We ran HSE06 with spin–orbit coupling on electron carriers in Ba(N3)Cl (No. 11) and found that its Seebeck coefficient at 900 K (doping 1e+18 per cm³) is -640 μV/K, its Seebeck coefficient at 900 K (doping 1e+19 per cm³) is -442 μV/K, its Seebeck coefficient at 900 K (doping 1e+20 per cm³) is -248 μV/K and its Seebeck coefficient at 900 K (doping 1e+21 per cm³) is -86 μV/K.